DFT results

## MgFe2(PO4)2 (C2/c)
r2SCAN+U results
opposite-spin valence band edge below the VBM: 0.20 eV
CBM offset between the two spin channels: 0.65 eV

## monoclinic Hf6Te7Se5 (Pm, #6)
MACE-MPA-0 (machine-learned potential) results
remark: doubtful: it includes the strain energy of another functional's geometry
E_form: -1.1 eV/atom

## tetragonal MnHfTaO6 (P42nm, #102)
r2SCAN+U results
magnitude of e²qQ/h at the Hf site: 1536 MHz
highest Hf NQR frequency: 329 MHz
zz component of the Ta electric-field-gradient tensor in its principal axis system: -25.9 ×10²¹ V/m²
tantalum electric field gradient (EFG) asymmetry parameter: 0.36
magnitude of e²qQ/h at the Ta site: 1988 MHz
highest Ta NQR frequency: 420 MHz

## monoclinic Tl2CeNp2Se6 (C2/m, #12)
r2SCAN+rVV10 results
Ce spin moment magnitude (with SOC): 0.81 Bohr magnetons
Np spin moment magnitude (with SOC): 3.33 Bohr magnetons
total spin magnetic moment with spin-orbit coupling: 7.73 μB per formula unit

## hexagonal Mg3HfZr (P63mc, #186)
r2SCAN meta-GGA results
E_form: 0.1 eV/atom

## Mg4Te3S (Pmn21), at 300 K
r2SCAN+rVV10 results
size of cubic forces relative to harmonic forces in per cent for classical thermal motion: 22
4ph percentage of the scattering rate of heat-carrying modes: 16
Wigner coherence term as a percentage of total κ_L: 1

## TaCo3 (I4/mmm), (100) surface, 7.2 Å film
r2SCAN meta-GGA results
N(E) within ~0.2 eV of E_F: 0.671 states/eV per atom
degree of spin polarisation around E_F: -40.55 %
largest local magnetic moment (spin contribution): 1.893 Bohr magnetons

## silver(111) [Fm-3m]/K2Pt(111) [Fm-3m] junction
r2SCAN+rVV10 results
remark: this method failed a lab check: work of separation
work of separation per unit area: 1.01 J/m²

## cubic perovskite BaNbO3 (Pm-3m)
r2SCAN meta-GGA results
min. optical phonon freq. at Γ (imag. as negative): 136.1 cm⁻¹

## monoclinic BaSr2Ag3O6 (C2/m, #12)
SevenNet-l3i5 (machine-learned potential) results
E_form: -1.4 eV/atom

## monoclinic CaLaFeMoO6 (Pc, #7)
r2SCAN+U results
maximum atomic magnetic moment μ_max: 3.94 Bohr magnetons
μ_0M_s: 0.29 T
energy gain of the FM state over the most stable alternative spin configuration: -102 meV per magnetic atom

## orthorhombic Na2ZnSi2O6 (Fdd2, #43), n-type conduction
r2SCAN with spin–orbit coupling results
maximum power factor per unit relaxation time (PF/τ) at 300 K: 2.9 ×10¹⁰ W/(m K² s)
maximum power factor per unit relaxation time (PF/τ) at 600 K: 8.0 ×10¹⁰ W/(m K² s)
maximum power factor per unit relaxation time (PF/τ) at 900 K: 15 ×10¹⁰ W/(m K² s)

## Cs2AcIO6 (R-3m)
r2SCAN meta-GGA results
mean atomic volume: 19 Å3/atom

## hexagonal MgTa2N3 (P63/mcm, #193)
r2SCAN meta-GGA results
K_0: 295 GPa

## monoclinic Sr2Pd3O8 (C2/m, #12)
r2SCAN meta-GGA results
single-axis rms displacement u_rms (Sr, 298 K): 0.082 angstrom
single-axis rms displacement u_rms (Pd, 298 K): 0.066 angstrom
single-axis rms displacement u_rms (O, 298 K): 0.087 angstrom

## tetragonal LiCdPS4 (I-4, #82)
r2SCAN meta-GGA results
E(VB) − E(VB−1): 0.38 eV

## LuAlTa2N4O2 (Fmm2)
r2SCAN+rVV10 results
50th-percentile optical transition energy: 4.890 eV

## orthorhombic TiNb11 (Cmmm, #65)
DFT (PBEsol) results
min. optical phonon freq. at Γ (imag. as negative): 100.9 cm⁻¹

## rhombohedral InZrSeS (R3m, #160)
r2SCAN meta-GGA results
interband imaginary permittivity ε″ at 0.5 eV: 20
interband imaginary permittivity ε″ at 0.75 eV: 24
interband imaginary permittivity ε″ at 1 eV: 22
interband imaginary permittivity ε″ at 1.25 eV: 10
interband imaginary permittivity ε″ at 1.5 eV: 3.0
interband imaginary permittivity ε″ at 2 eV: 5.1

## rhombohedral CsRb2Mn3Cl9 (R-3m, #166)
HSE06 hybrid DFT results
calculated band gap: 5.3 eV

## tetragonal YNiRhGe2 (P4/nmm, #129)
r2SCAN meta-GGA results
ρ × λ (worst axis): 45.9 ×10⁻¹⁶ Ω m²

## epsilon′-FeH, (10-11) facet
r2SCAN meta-GGA results
WF: 4.5 eV

## trigonal La2Zn3 (P-3m1, #164)
HSE06 hybrid DFT results
N(E) within ~0.2 eV of E_F: 0.662 states/eV per atom

## Zr2Be2SiB (P-62m)
r2SCAN meta-GGA results
density: 5.02 g/cm3
signed distance to the hull of all other phases (positive above): 52 meV atom⁻¹
cohesive energy: 5.66 eV/atom
total DOS at the Fermi energy: 0.28 per eV per atom